Computed values

Within r2SCAN+rVV10, orthorhombic BaYAgSe3 [Cmcm, #63] is found to have a K0 of 51 GPa.

Within r²SCAN, cubic Tl4Al3Si3O12F [P-43n, #218] is found to have a mass per unit volume of 5.00 g/cm³, an energy above the convex hull of competing phases of 18 meV atom⁻¹ and a cohesive energy Ec of 5.58 eV/atom.

hexagonal Ta2Co3Ge [P63/mmc, #194] was studied in r²SCAN, where its plasma frequency equals 2.13 eV, its root-mean-square Fermi velocity equals 1.56 ×10⁵ m/s, its figure of merit ρ0λ equals 18.8 ×10⁻¹⁶ Ω m², its plasma frequency along the direction where it is lowest equals 1.99 eV, its maximum plasma frequency equals 2.20 eV and its ρ × λ (best axis) equals 18.1 ×10⁻¹⁶ Ω m².

Within r2SCAN+rVV10, Y3SiTe2 [Immm] is found to have a lightness (L*) of 65, a color coordinate a* of -1, a yellowness (b*) of 3 and a chroma (C*ab) of 3.

tetragonal MgIn3Bi2 [I41/amd, #141] was studied in r2SCAN+rVV10, where its hyperbolic bandwidth equals 0.00 eV and its mean ε2 over 800–2500 nm (interband only, no Drude term) equals 67.

triclinic CaCoO3 [P-1, #2] was studied in HSE, where its calculated lowest direct bandgap equals 2.86 eV.

monoclinic Na2Cu(SO4)2·2H2O [P21/c, #14] was studied in r²SCAN, where its K0 equals 46 GPa.

SrAgScTe3 [P21/m] was studied in r2SCAN+rVV10, where its V/N equals 29 Å3/atom.

tetragonal ZrS [P4/nmm, #129] (-1% biaxial strain in the (001) plane) was studied in HSE, where its DOS within ~0.2 eV of EF equals 0.562 states/eV per atom, its Fermi-surface average of vF equals 4.811 10⁵ m/s, its ΔE vs. the undeformed cell equals 3.294 meV atom⁻¹ and its half-trace of the in-plane stress tensor (compression negative) equals -3.071 GPa.

Within r²SCAN, tetragonal BaPd3As [P4/nmm, #129] is found to have a reflectance at a wavelength of 450 nm of 37 %, a reflectance at a wavelength of 550 nm of 49 %, a reflectance at a wavelength of 633 nm of 50 % and a reflectance at a wavelength of 650 nm of 50 %.

Ca3MoO6 [P21/c] was studied in r²SCAN, where its energy separation between the two highest valence bands equals 0.00 eV.

Within r2SCAN+rVV10, triclinic C18H14N2O3S [P-1, #2] is found to have an average QTAIM charge of C of 0.06 e, an average QTAIM charge of H of 0.08 e, an average QTAIM charge of O of -1.12 e, an average QTAIM charge of N of -1.04 e and an average QTAIM charge of S of 3.12 e.

Within HSE, monoclinic C20H12MnN2O4 [C2/c, #15] is found to have a calculated lowest direct bandgap of 2.63 eV.

Within GGA-PBEsol, cubic Au2Sb [Fm-3m, #225] is found to have a V/N of 22 Å3/atom.

Within GAM, tetragonal Ba4PbBr10 [I4/m, #87] (remark: doubtful) is found to have a mh* (harmonic average over directions) of 1.133 mₑ.

Within r2SCAN+rVV10, trigonal PbThI6 [P-31c, #163] (at 300 K) is found to have a median mean free path of heat-carrying phonons of 7.6 nm, a median group velocity of heat-carrying phonons of 0.99 km/s and a thermal-conductivity-weighted median phonon lifetime of 7.8 ps.

Within r2SCAN with HSE06 band edges, antisite N on the Ga sublattice in luzonite-type In0.25Ga0.75N is found to have a (2+/0) CTL above the VBM of 0.92 eV, a (2+/0) CTL below the CBM of 1.22 eV, an acceptor ionization energy (0/-) of 1.97 eV and a (0/-) CTL below the CBM of 0.17 eV.

orthorhombic Zr3CuAuIn [Pmma, #51] (2 + 2 superlattice) was studied in PET-MAD-S 1.6 (machine-learned potential), where its Voigt–Reuss–Hill shear modulus equals 29.36 GPa, its VRH-averaged elastic modulus E equals 80.16 GPa, its Poisson's ratio (Hill) equals 0.365, its polycrystalline longitudinal elastic wave velocity vl equals 3.877 km/s, its polycrystalline transverse sound velocity equals 1.788 km/s and its Debye temperature from elastic wave velocities equals 222.6 K.

Within r²SCAN, monoclinic La(CN2)Cl [P21/m, #11] is found to have a C44 of 42.3 GPa, a C55 of 24.9 GPa, a C66 of 46.2 GPa, a C15 of -12.2 GPa, a C25 of 0.7 GPa and a C35 of -3.6 GPa.

Within r2SCAN+rVV10, Sn5GeSb4 [I4/mmm] is found to have a distance between the nearest tin and germanium atoms of 2.85 Å and a distance between the nearest tin and antimony atoms of 3.02 Å.

Tl2At3 [I41/amd] was studied in GGA-PBEsol, where its K0 equals 22 GPa.

tetragonal Sc5IrGa2 [I4/mcm, #140] was studied in r²SCAN, where its Sc 3d orbital occupancy per atom equals 1.7, its occupied Sc 3d band center relative to the Fermi level equals -1.55 eV, its Ir 5d orbital occupancy per atom equals 8.1, its occupied Ir 5d band center relative to the Fermi level equals -2.61 eV, its Ga 4s orbital occupancy per atom equals 1.2 and its occupied Ga 4s band center relative to the Fermi level equals -6.49 eV.

hexagonal CaAg2 [P6/mmm, #191] was studied in GGA-PBEsol, where its frequency of the lowest Γ-point optical mode (negative values denote imaginary frequencies) equals 60.90 cm^-1.

orthorhombic Ni3RhZn4 [Pmmm, #47] was studied in r²SCAN, where its average atomic basin volume of nickel from Bader analysis equals 12.2 Å^3, its average atomic basin volume of rhodium from Bader analysis equals 16.0 Å^3 and its average atomic basin volume of zinc from Bader analysis equals 11.0 Å^3.